DFT results

At the r2SCAN meta-GGA level, Na14Al4O13 (space group P21/c) shows a mean Bader basin volume (Na) of 9.2 Å³, a mean Bader basin volume (Al) of 3.5 Å³ and a mean Bader basin volume (O) of 20.8 Å³.